[optPBE-vdW] CdHg4Se4Te [No. 44]: conventional cell volume = 646.0 Å³, number of atoms in the cell = 20
[PET-OMAD-S (machine-learned potential)] TiTaAl4 [Amm2]: cell volume (12 atoms) = 187.7 Å³
[r²SCAN] Pb2PoS [No. 164]: volume of the unit cell = 255.9 Å³, number of atoms in the cell = 8
[r²SCAN] Pb8Te [No. 139]: unit cell volume = 562.3 Å³, number of atoms in the cell = 18
[PBEsol] Zn4S3Te [P-4m2]: unit cell volume = 169.6 Å³, number of formula units Z = 1, volume per atom = 21.20 Å³
[PBE] B2NAs [No. 115]: unit-cell volume = 38.70 Å³, number of atoms in the cell = 4
[BEEF-vdW] CdI2-type MnI2: volume of the conventional unit cell = 111.9 Å³, number of atoms in the cell = 3
[r2SCAN+rVV10] FeNiCuKrS4 [No. 11]: cell volume (Z = 2) = 321.1 Å³, volume per atom = 20.07 Å³
[optB88-vdW] Ti3IrGa5 [P-62m]: cell volume V (9 atoms) = 145.7 Å³
[r2SCAN+SOC] HgIrCu2 [No. 123]: cell volume V (4 atoms) = 56.90 Å³
[r²SCAN] V4CN [No. 12]: volume of the unit cell (Z = 2) = 127.0 Å³
[PBEsol] Li5Cs2P2 [No. 164]: unit cell volume (9 atoms) = 224.2 Å³